Calculated properties

## AuAgPd (No. 5)
r2SCAN meta-GGA results
E_f: -0.12 eV per atom